Sc3Ni4Ge4 (Immm, No. 71) | r2SCAN+rVV10 | shear modulus: 88 GPa | Young's modulus: 219 GPa
Ba6SrIr (C2/c, No. 15) | DFT-r2SCAN | shear modulus: 5.8 GPa | Young's modulus: 14.4 GPa | Poisson ratio: 0.24 | density: 3.96 g/cm³ | hydrostatic bulk modulus: 9.3 GPa | universal anisotropy index: 0.53